{"formula": "platinum aluminum antimonide (Pt5AlSb)", "sg": "P4/mmm", "xc": "r2SCAN meta-GGA", "magnetic moment [μB per atom]": 0.00}